Calculated properties

A neutral interstitial krypton atom in K2BaThS4 (P2/m) (32-atom host supercell) was studied in DFT (r2SCAN), where its maximum atomic displacement in the host lattice equals 0.545 Å.